r2SCAN meta-GGA predicts that RhPd5Sn2 (Pbam, no. 55) has a reflectivity at 450 nm of 62 %, a reflectivity at 550 nm of 64 %, a reflectivity at 633 nm of 68 % and a reflectivity at 650 nm of 68 %.
r2SCAN meta-GGA gives La2ScPt3Ge4 (P-4m2, no. 115) a reflectivity at 450 nm of 47 %, a reflectivity at 550 nm of 44 %, a reflectivity at 633 nm of 49 % and a reflectivity at 650 nm of 51 %.
r2SCAN meta-GGA gives MnRuIrAl (F-43m, no. 216) a reflectivity at 450 nm of 52 %, a reflectivity at 550 nm of 53 %, a reflectivity at 633 nm of 54 % and a reflectivity at 650 nm of 54 %.
r2SCAN meta-GGA predicts that Cu7Ge3 (C2/m, no. 12) has a reflectivity at 450 nm of 61 %, a reflectivity at 550 nm of 68 %, a reflectivity at 633 nm of 72 % and a reflectivity at 650 nm of 73 %.
r2SCAN meta-GGA predicts that BaMg2Sn4 (Immm, no. 71) has a reflectivity at 450 nm of 58 %, a reflectivity at 550 nm of 53 %, a reflectivity at 633 nm of 50 % and a reflectivity at 650 nm of 51 %.
r2SCAN meta-GGA predicts that MgPd2ZnGa (P21/m, no. 11) has a reflectivity at 450 nm of 47 %, a reflectivity at 550 nm of 56 %, a reflectivity at 633 nm of 64 % and a reflectivity at 650 nm of 66 %.
r2SCAN meta-GGA predicts that Sc3SbSe2 (C2/c, no. 15) has a reflectivity at 450 nm of 32 %, a reflectivity at 550 nm of 30 %, a reflectivity at 633 nm of 27 % and a reflectivity at 650 nm of 26 %.
r2SCAN meta-GGA gives BaSrAu2In2 (P-3m1, no. 164) a reflectivity at 450 nm of 54 %, a reflectivity at 550 nm of 61 %, a reflectivity at 633 nm of 61 % and a reflectivity at 650 nm of 61 %.
r2SCAN meta-GGA predicts that PtAg2Ga8 (C2/m, no. 12) has a reflectivity at 450 nm of 72 %, a reflectivity at 550 nm of 72 %, a reflectivity at 633 nm of 71 % and a reflectivity at 650 nm of 71 %.
r2SCAN meta-GGA predicts that Ti4AuC3 (P63/mmc, no. 194) has a reflectivity at 450 nm of 47 %, a reflectivity at 550 nm of 45 %, a reflectivity at 633 nm of 53 % and a reflectivity at 650 nm of 53 %.
r2SCAN meta-GGA gives LuPtIn (P-62m, no. 189) a reflectivity at 450 nm of 51 %, a reflectivity at 550 nm of 49 %, a reflectivity at 633 nm of 46 % and a reflectivity at 650 nm of 45 %.
r2SCAN meta-GGA predicts that La2Pd2Al3 (C2/m) has a reflectivity at 450 nm of 52 %, a reflectivity at 550 nm of 57 %, a reflectivity at 633 nm of 56 % and a reflectivity at 650 nm of 56 %.